Computed values

We ran GGA-PBEsol on Zr4ZnInC2 in P-6m2 and found that its volume of the conventional unit cell is 138.0 Å³ and its number of formula units Z is 1. We ran GGA-PBE on rhombohedral PdCo in No. 166 and found that its volume of the conventional unit cell (hexagonal axes, Z = 3) is 80.28 Å³ and its volume per atom is 13.38 Å³. When Na4OBr2 in I4/mmm is calculated with LDA, the volume of the conventional unit cell (Z = 2) is 280.3 Å³. We ran GGA-PBEsol on trigonal ZnCd2STe2 in No. 156 and found that its volume of the conventional unit cell (6 atoms) is 171.7 Å³ and its volume per atom is 28.61 Å³. When hexagonal MoTiN2 in No. 187 is calculated with GGA-PBE, the volume of the conventional unit cell (4 atoms) is 39.96 Å³. We ran r²SCAN on rhombohedral HgMg4S2Se3 in No. 160 and found that its volume of the conventional unit cell (hexagonal axes) is 763.0 Å³ and its number of atoms in the cell is 30. We ran PET-OMat-S (machine-learned potential) on rhombohedral Ir4Sb3AsS4 in No. 146 and found that its volume of the conventional unit cell (hexagonal axes) is 662.7 Å³ and its number of atoms in the cell is 36. We ran r²SCAN on tetragonal V2Ce3N7 in No. 139 and found that its volume of the conventional unit cell is 286.1 Å³, its number of formula units Z is 2 and its volume per atom is 11.92 Å³. When tetragonal AlCu3 in No. 123 is calculated with vdW-DF3-opt2, the volume of the conventional unit cell is 48.50 Å³ and the number of formula units Z is 1. We ran PET-OMat-S (machine-learned potential) on tetragonal SnIn2CdN4 in No. 121 and found that its volume of the conventional unit cell (Z = 2) is 257.8 Å³ and its volume per atom is 16.12 Å³. We ran GGA-PBE on tetragonal RuTaN in No. 129 and found that its volume of the conventional unit cell (Z = 2) is 72.95 Å³. When trigonal Al3Ga3P4N2 in No. 156 is calculated with PET-OMat-S+D3(BJ) (machine-learned potential), the volume of the conventional unit cell is 201.0 Å³ and the number of formula units Z is 1.